Calculated properties

PbTiAs2O8 (C2/m) / DFT-PBEsol / volume 14.0 Å³/atom
Ho2Hg (I4/mmm, No. 139) / DFT-r2SCAN / ratio of the second-greatest to the greatest of the three principal plasma energies 1 / share of sunlight that a flat surface absorbs 44 % / plasmonic quality −ε1/ε2 at 1550 nm 0.30 / reflectance at 1550 nm 70 % / contrast of the reflectance between polarisations at 1550 nm 7 points